Computed values

MgCdZn₂O₄ [P3m1] by MACE-MPA-0 (machine-learned potential) → volume of the unit cell 107.3 Å³, number of formula units Z 1
Ag₆Al [C2/m] by HISS → volume of the unit cell (Z = 2) 242.1 Å³, volume per atom 17.29 Å³
SrPbSn₂O₆ [Imm2] by PBEsol → volume of the unit cell 268.2 Å³, number of formula units Z 2
MgLaRhGe2 [I-4m2] by r²SCAN+SOC → volume of the unit cell 197.9 Å³, number of atoms in the cell 10